Computed values

At the r2SCAN meta-GGA level, a PtSi contact to Si(111), with interfacial Au shows an interface energy of 0.78 J/m². At the r2SCAN+rVV10 level, PKU-5 (Al4B6O15) shows a formation energy of -2.92 eV per atom. According to r2SCAN+rVV10, the (100) face of Ba4GeSiS8 (Pmc21, #26) (S termination above Ba2GeS2 and, on the other side, S termination above Ba2SiS2) has a mean surface energy of 0.51 J/m², a filled surface states above valence top of 0.25 eV and a mean tensile surface stress averaged over directions of 0.0 N/m. At the HSE06 hybrid DFT level, CsCeZnTe3 (Cmcm, #63) shows a theoretical least direct gap of 2.32 eV. According to r2SCAN meta-GGA, Cu2Mg10Zn13Te24 (Pm, #6) has a theoretical band gap of 1.71 eV. According to r2SCAN meta-GGA, the (001) surface of Na2BeGeO4 (P21/c) (ending in O over Be, from the bulk band edges) has a surface electron affinity of 1.78 eV. At the DD-RSH-CAM with spin-orbit coupling level, Bi3NbO7 (P-1) shows a theoretical band gap of 4.36 eV. At the r2SCAN meta-GGA level, BaBiAsO6 (P312, #149) (at 300 kelvin) shows a frequency below which heat is carried (50%) of 56 cm-1 and a frequency below which heat is carried (90%) of 140 cm-1. At the r2SCAN meta-GGA level, SrPdAl4 (Cmcm, #63) shows a permittivity at 633 nm (ε1) of -8.2 and a permittivity at 633 nm (ε2) of 23. According to r2SCAN meta-GGA, KNbS3 (Amm2, #38) (uniaxially strained by -2.4% along [001]) (remark: doubtful: it relaxed to a cell whose proportions differ from the given one's by over 8%) has an energy relative to the unstrained cell of 0.889 meV/atom and a uniaxial stress, positive in tension of -0.337 GPa. According to RPBE, the (111) face of Ni12Pd4B (Im-3m, #229) (slab: large) has an adsorption energy of H2O by RPBE of -0.20 eV, an adsorption energy of NH3 by RPBE of -0.96 eV and an adsorption energy of H2O less that of NH3 by RPBE of 0.77 eV. According to r2SCAN meta-GGA, ZrVB2 (Amm2, #38) has a unscreened plasma energy of free electrons of 2.76 eV, a least unscreened plasma energy over polarisations of 2.08 eV, a lowest plasmon of 20.82 eV, a sunlight absorbed by an opaque piece of 47 %, a daylight through a 10 nm film of 23 % and a width of hyperbolic range of 0.00 eV. According to HSE06+SOC, holes in Sc2TeO6 (P321) (remark: The holes are so heavy that they may hop rather than move in bands, which the calculation assumes) has a Seebeck coefficient at 900 K (doping 1e+18 per cm³) of 872 μV/K, a Seebeck coefficient at 900 K (doping 1e+19 per cm³) of 674 μV/K, a Seebeck coefficient at 900 K (doping 1e+20 per cm³) of 475 μV/K and a Seebeck coefficient at 900 K (doping 1e+21 per cm³) of 278 μV/K. At the r2SCAN meta-GGA level, TbAl3(BO3)4 (R32) (at 600 K) shows a lattice thermal conductivity of 5.1 W/(m K), an isotopically pure lattice thermal conductivity of 5.1 W/(m K), a lattice thermal conductivity in 100 nm grains of 4.6 W/(m K), a lattice thermal diffusivity of 1.3 mm²/s, an isochoric heat capacity of 3.80 MJ/(m³ K) and a heat capacity weighted anharmonic linewidth percent of frequency of 2.4. According to r2SCAN meta-GGA, LiAl2NbO6 (R3) has a theoretical least direct gap of 4.21 eV. At the r2SCAN+SOC level, SrGaAs (Pnma, #62) (remark: The undoped crystal's own electrons and holes change the coefficient by 10 μV/K or more up to 10²⁰ per cm³ at 300 K, up to 10²⁰ at 600 K and up to 10²⁰ at 900 K, and the second set's often at heavier doping and lower temperature too. Those values hang on the overlap, and on giving electrons and holes the same relaxation time. r2SCAN can close a real gap. HSE06 gives these bands no gap) shows a undoped conductivity over relaxation time (a, 300 K) of 5.6 ×10¹⁸ per Ω m s, a undoped conductivity over relaxation time (a, 600 K) of 8.3 ×10¹⁸ per Ω m s, a undoped conductivity over relaxation time (a, 900 K) of 12 ×10¹⁸ per Ω m s, a undoped conductivity over relaxation time (b, 300 K) of 30 ×10¹⁸ per Ω m s, a undoped conductivity over relaxation time (b, 600 K) of 39 ×10¹⁸ per Ω m s and a undoped conductivity over relaxation time (b, 900 K) of 54 ×10¹⁸ per Ω m s.